Simulation summary

Crystal, Space group, Method, Remark, Magnetic moment [μB/formula unit]
LaRh, Pm-3m, DFT-PBE, -, 0.00
FeCo5, Cmmm, HISS, -, 12.14
FrPdF3, R-3m, DFT-HSE06, -, 1.0
MoWAl6, C2/m, rev-vdW-DF2, another spin order may be lower, 0.58